Computed values

We ran PBE+D3(BJ) on Mo3 S8 W1 [Pmm2] and found that its unit cell volume is 207.6 Å³ and its number of formula units Z is 1. When Ba1 Co1 O6 Pb1 U1 [I-4m2] is calculated with SevenNet-0 (machine-learned potential), the unit cell volume is 293.0 Å³, the number of atoms in the cell is 20 and the volume per atom is 14.65 Å³. We ran AM05 on Ga1 Ir4 Zr1 [F-43m] and found that its unit cell volume (24 atoms) is 386.2 Å³. When As5 In8 P1 Sb2 [R3m] is calculated with PET-OMAD-S+D3(BJ) (machine-learned potential), the unit cell volume (hexagonal axes) is 1365 Å³ and the number of formula units Z is 3. When GaAsO4 [C2221] is calculated with DFT-LDA, the unit cell volume is 331.1 Å³, the number of atoms in the cell is 24 and the volume per atom is 13.80 Å³. When Au2AgInSn [P-6m2] is calculated with DFT (PBEsol), the unit cell volume is 217.7 Å³ and the number of formula units Z is 2. When O3 Pd1 Sr1 [Cmcm] is calculated with MACE-MPA-0 (machine-learned potential), the unit cell volume (20 atoms) is 254.4 Å³. When C1 Nb1 V1 [P3m1] is calculated with DFT (PBEsol), the unit cell volume is 36.97 Å³ and the number of atoms in the cell is 3. We ran SevenNet-l3i5 (machine-learned potential) on Bi2 Cl1 La1 O4 [P4/mmm] and found that its unit cell volume is 146.8 Å³, its number of formula units Z is 1 and its volume per atom is 18.35 Å³. We ran DFT (PBE) on Mo2 N3 Ti1 [P2/m] and found that its unit cell volume is 119.8 Å³ and its number of formula units Z is 2. We ran r2SCAN meta-GGA on Sr2Ni4InAs3 [P-4m2] and found that its unit cell volume is 178.5 Å³ and its number of atoms in the cell is 10. When LaLuO₃ (lanthanum lutetium oxide) [C2/m] is calculated with MACE-MPA-0 (machine-learned potential), the unit cell volume is 296.0 Å³ and the number of formula units Z is 4.